First-principles data

* film of AlO1.09N0.27 on 4H-SiC: dielectric-dependent PBE0 (remark: a learned potential made the glass) computed forbidden gap width of the dielectric 5.928 eV